{"formula": "hexagonal CaAgSb", "sg": "#194", "xc": "r²SCAN+rVV10", "electrons per atom (filled shells, Ag 4d)": 9.9, "band centre from the Fermi level (filled shells, Ag 4d) [eV]": -5.74, "electrons per atom (filled shells, Sb 5s)": 1.7, "band centre from the Fermi level (filled shells, Sb 5s) [eV]": -10.15, "electrons per atom (filled shells, Sb 5p)": 4.7, "band centre from the Fermi level (filled shells, Sb 5p) [eV]": -3.02}
{"formula": "tetragonal YFe2SiP", "sg": "#107", "xc": "r²SCAN+rVV10", "volume [Å³ per atom]": 14.0}
{"formula": "tetragonal CsSr3Zn3Si20", "sg": "#131", "xc": "r2SCAN meta-GGA", "mean energy of a set of vacancies [eV]": 1.69}
{"formula": "12R-Rb2LiFeF6", "case": "(01-12) facet", "xc": "r²SCAN+U", "surface ionization energy [eV]": 6.23}
{"formula": "tetragonal ordered Sc0.25Ga0.25Al0.5N", "sg": "#111", "case": "(001)-plane biaxial strain: +0.5%", "xc": "PET-MAD-S 1.6+D3(BJ) (machine-learned potential)", "energy relative to the unstrained cell [meV/atom]": 0.398, "mean in-plane stress, positive in tension [GPa]": 1.097}
{"formula": "MgWO4 (010) (P2/c) covered by CaAg (010) (Cmcm)", "xc": "r²SCAN+rVV10", "remark": "this method failed a lab check: work of separation", "work of separation [J/m²]": 0.97}
{"formula": "monoclinic CaScO(AsO4)", "sg": "#15", "case": "(110) facet, O-terminated, with CaOAs beneath", "xc": "r2SCAN meta-GGA", "surface energy [J/m²]": 0.91}
{"formula": "cubic Li2CdSi", "sg": "#216", "case": "(110) facet", "xc": "r²SCAN+rVV10", "work function [eV]": 3.06}
{"formula": "orthorhombic ordered Cs0.2Rb0.8H", "sg": "#71", "xc": "r²SCAN+rVV10", "volume [Å³ per atom]": 27.3}
{"formula": "orthorhombic MgPd2Ga5", "sg": "#71", "xc": "r2SCAN meta-GGA", "width of hyperbolic range [eV]": 0.00, "mean interband ε2 from 800 to 2500 nm": 46}
{"formula": "triclinic Zr15VO32", "sg": "#1", "xc": "r²SCAN+U", "energy above hull [meV/atom]": 17, "density [g/cm³]": 5.69}
{"formula": "rhombohedral Ba2HfP2N6", "sg": "#166", "xc": "r2SCAN meta-GGA", "mean electron mass [electron masses]": 0.65}
{"formula": "amorphous germanium-selenium-sulfur (10 at.% Ge, 57 at.% Se and 33 at.% S)", "xc": "r²SCAN with HSE06's shift", "remark": "a learned potential made the glass; this method failed a lab check: Tauc gap, between like materials", "computed Tauc gap [eV]": 1.837}
{"formula": "monoclinic ZrO2", "case": "complex of Al replacing Zr and Hf replacing Zr", "xc": "HSE06 hybrid DFT", "binding energy (positive if they attract) (Fermi level at mid-gap) [eV]": 0.01, "binding energy (positive if they attract) (Fermi level at the conduction band's bottom) [eV]": 0.01, "binding energy (positive if they attract) (between neutral defects) [eV]": 0.01}
{"formula": "hexagonal Y3CuGeS7", "sg": "#173", "case": "Y antisite on the Ge site", "xc": "r²SCAN with HSE06 band edges", "remark": "further charges may be stable", "unpaired electrons (charge 0)": 1, "unpaired electrons (charge -1)": 0.00}
{"formula": "monoclinic MgSc5S6", "sg": "#12", "xc": "r2SCAN meta-GGA", "resistivity times mean free path along worst axis [×10⁻¹⁶ Ω m²]": 28.6}
{"formula": "monoclinic Pd2Al5", "sg": "#15", "xc": "r2SCAN meta-GGA", "shear modulus [GPa]": 58.3, "Young's modulus [GPa]": 151, "Poisson ratio": 0.30, "density [g/cm³]": 5.20, "hydrostatic bulk modulus [GPa]": 123, "universal anisotropy index": 0.39}
{"formula": "rhombohedral RbNpF6", "sg": "#148", "xc": "r²SCAN+U", "other spins edge below the valence band top [eV]": 2.04, "other spins edge above the conduction band bottom [eV]": 0.50}
{"formula": "wurtzite ZnSe", "xc": "HSE06 hybrid DFT", "net moment [μB per atom]": 0.00}
{"formula": "monoclinic Ti3O5", "sg": "#12", "xc": "r2SCAN meta-GGA", "shear modulus [GPa]": 69, "Young's modulus [GPa]": 183}
{"formula": "rhombohedral Li7TaO6", "sg": "#146", "case": "Ti replacing Ta", "xc": "HSE06 hybrid DFT", "transition level above valence band (0/-1) [eV]": 1.21, "transition level below conduction band (0/-1) [eV]": 4.89, "transition level above valence band (-1/-2) [eV]": 5.55, "transition level below conduction band (-1/-2) [eV]": 0.55}
{"formula": "Li7Ge2", "sg": "Cmmm", "xc": "HSE06+SOC", "undoped carriers of each sign (300 K) [per cm³]": 1.4e+21, "undoped carriers of each sign (600 K) [per cm³]": 1.4e+21, "undoped carriers of each sign (900 K) [per cm³]": 1.4e+21}
{"formula": "Cs3Mo2Cl9", "sg": "P63/mmc", "xc": "r²SCAN+U+rVV10", "nearest neighbours (Mo–Cl) [Å]": 2.41, "nearest neighbours (Cs–Cl) [Å]": 3.58}
{"formula": "SrYAgCl6", "sg": "P-31c", "xc": "r²SCAN+rVV10", "energy above hull [meV/atom]": 35, "cohesive energy [eV/atom]": 4.22, "density [g/cm³]": 3.26}
{"formula": "GeO2", "sg": "Pna21", "xc": "r2SCAN meta-GGA", "remark": "signs depend on the cell's orientation", "piezoelectric stress coefficient (e15) [C/m²]": -0.12, "piezoelectric stress coefficient (e24) [C/m²]": -0.20, "piezoelectric stress coefficient (e31) [C/m²]": 0.18, "piezoelectric stress coefficient (e32) [C/m²]": -0.18, "piezoelectric stress coefficient (e33) [C/m²]": 0.41}
{"formula": "α-FeSi2 contact to Si (001), with segregated As", "xc": "r2SCAN meta-GGA", "interface energy [J/m²]": 1.15}
{"formula": "HgCoPuO6", "sg": "P-31c", "xc": "r²SCAN+U", "energy of formation [eV per atom]": -1.57}
{"formula": "Ca3Zn3Al", "sg": "C2/m", "xc": "r2SCAN meta-GGA", "interband ε2 (3 eV)": 5.8, "interband ε2 (5 eV)": 4.2}
{"formula": "tetragonal Al2GeSe", "sg": "#122", "xc": "r2SCAN meta-GGA", "bulk modulus [GPa]": 63}
{"formula": "tetragonal AgCu2PSe4", "sg": "#121", "case": "electrons as charge carriers", "xc": "r²SCAN+SOC", "remark": "The undoped crystal's own electrons and holes change the coefficient by 10 μV/K or more up to 10¹⁹ per cm³ at 900 K, and the second set's often at heavier doping and lower temperature too. Those values hang on the gap, and on giving electrons and holes the same relaxation time. r2SCAN usually makes a gap too narrow. HSE06 gives these bands a gap of 1.22 eV", "Seebeck coefficient at 300 K (doping 1e+18 per cm³) [μV/K]": -207, "Seebeck coefficient at 300 K (doping 1e+19 per cm³) [μV/K]": -75, "Seebeck coefficient at 300 K (doping 1e+20 per cm³) [μV/K]": -68, "Seebeck coefficient at 300 K (doping 1e+21 per cm³) [μV/K]": -38}
{"formula": "cubic spinel AgIn5S8", "sg": "#216", "case": "Pr replacing Ag, at the allowed chemical potentials that minimize its formation energy", "xc": "r²SCAN with HSE06 band edges", "remark": "further charges may be stable", "formation energy with Fermi level at valence band top (charge +2) [eV]": -1.32, "formation energy with Fermi level at valence band top (charge +1) [eV]": -0.41, "formation energy with Fermi level at valence band top (charge 0) [eV]": 0.52}
{"formula": "monoclinic Y2PdSn2", "sg": "#12", "xc": "r2SCAN meta-GGA", "states at the Fermi level per eV per atom of its element (Y 4d)": 0.90, "states at the Fermi level per eV per atom of its element (Pd 4d)": 0.21, "states at the Fermi level per eV per atom of its element (Sn 5s)": 0.016, "states at the Fermi level per eV per atom of its element (Sn 5p)": 0.25}